GaTi₈N₄ (I4/m, no. 87) by r2SCAN meta-GGA => volume of the conventional unit cell 324.7 Å³, number of formula units Z 2, volume per atom 12.49 Å³